DFT results

formula & symmetry & method & remark & formation energy referenced to the P4/mmm phases of K$_{5}$AuO$_{2}$Te and Rb$_{5}$AuO$_{2}$Te [meV per atom] \\
\hline
K2Rb3AuO2Te & Pmm2 & r2SCAN+rVV10 & doubtful: it includes the strain energy of another functional's geometry & 9.118 \\